Calculated properties

PBEsol predicts that ZrAuAl2 [P4/mmm] has a conventional cell volume (4 atoms) of 68.41 Å³.